Computed values

r2SCAN run on Ba2GaGe (space group P21/m) finished: magnetic moment per atom = 0.00 μ_B/atom
r2SCAN run on La2RhGa5 intermetallic (space group Cmcm) finished: L* = 80, a* = 2, b* (CIELAB color) = 0.00, chroma C* = 2
r2SCAN run on YAgSeS (space group P21) (remark: signs depend on the cell's orientation) finished: piezoelectric matrix element e34 (stress-charge form) = 0.14 C m⁻², piezoelectric matrix element e36 (stress-charge form) = -0.07 C m⁻²
HSE06 run on CsLi2Sb (space group Pmmn) finished: calculated minimum vertical gap between the valence and conduction bands = 1.45 eV
r2SCAN+rVV10 run on RbLaSiS4 (space group Pnma) finished: V/N = 26.4 Å³/atom
r2SCAN+rVV10 run on C12H8Br2CoN4 (space group Pnnm) finished: electric field gradient V_zz at Co = 10.9 ×10²¹ V/m², asymmetry parameter η of the Co EFG tensor = 0.87, Co quadrupolar coupling constant C_Q (absolute value) = 111 MHz, highest NQR transition frequency for Co = 21.8 MHz, electric field gradient V_zz at Br = -16.3 ×10²¹ V/m², asymmetry parameter η of the Br EFG tensor = 0.11
r2SCAN+rVV10 run on In0.75Ga6.25Te10 (space group R32), random-alloy phase finished: ΔH_f = -0.39 eV atom⁻¹
r2SCAN run on Ca4ScMg5 (space group P4/mmm) finished: first-neighbor distance r(Sc–Mg) = 3.17 Å, first-neighbor distance r(Ca–Mg) = 3.42 Å
HSE06 run on CaCuF4 (space group Cmc21) finished: highest Cu on-site moment magnitude within atom-centered spheres = 0.82 μ_B
r2SCAN+rVV10 run on Se8S (space group C2), temperature: 300 finished: largest eigenvalue of κ_lat (r2SCAN, phonon BTE, T = 300 K) = 3.42 W/mK, κ_L (avg., isotopically pure, 300 K, r2SCAN-BTE) = 1.60 W/mK, relative weight of four-phonon processes in the scattering of heat-conducting phonons at 300 K (r2SCAN Boltzmann transport) = 15.0 %, κ-weighted median phonon MFP (r2SCAN, BTE, 300 K) = 8.4 nm, lattice thermal conductivity along the a axis at 300 K from the Boltzmann transport equation with r2SCAN = 0.68 W/mK, lattice thermal conductivity along the b axis at 300 K (BTE, r2SCAN) = 0.63 W/mK
r2SCAN+rVV10 run on KAg3VSe4 (space group P-43m) finished: electric field gradient V_zz at K = 0.25 ×10²¹ V/m², asymmetry parameter η of the K EFG tensor = 0.00, K quadrupolar coupling constant C_Q (absolute value) = 0.358 MHz, highest NQR transition frequency for K = 0.179 MHz, electric field gradient V_zz at Ag = -4.42 ×10²¹ V/m², asymmetry parameter η of the Ag EFG tensor = 0.06
r2SCAN run on Y4MgAu (space group F-43m) finished: first-neighbor distance r(Y–Au) = 2.92 Å, minimum Mg–Mg interatomic distance = 3.15 Å, first-neighbor distance r(Y–Mg) = 3.39 Å
r2SCAN run on Sc4SbPSe2 (space group P2/m) finished: unscreened Drude plasma frequency ħω_p = 3.89 eV, smallest eigenvalue of the unscreened plasma frequency tensor = 3.29 eV, lowest volume plasmon energy E_p = 17.44 eV, solar energy absorption of an opaque layer = 60 %, visible light transmittance of a 10 nm film = 45 %, hyperbolic spectral bandwidth Δ(ħω) = 0.09 eV
r2SCAN run on Pd6InSb (space group P4/mmm), 121Sb Mössbauer spectrum finished: Sb IS vs. InSb = 0.34 mm/s, Sb quadrupole coupling constant = 0.09 mm/s, electric field gradient V_zz at Sb = -0.20 ×10²¹ V/m², asymmetry parameter η of the Sb EFG tensor = 0.00
HSE06 run on Ag3Ga (space group Pm-3m) finished: V/N = 17.3 Å³/atom
r2SCAN + SOC run on sodium aluminum arsenide (Na3AlAs2) (space group Ibam) finished: intrinsic conductivity normalised by the relaxation time τ at 900 K = 0.0011 ×10¹⁸ per Ω m s